With PBEsol, we obtain for vanadium incorporated on the Nb sublattice in tetragonal Nb4BSi (P4/mcc) (1 in 16) (remark: doubtful: the cells may differ in a second way, such as a distortion that only some of them made, so their differences needn't come from the stated change) a substitution energy of 0.28 eV.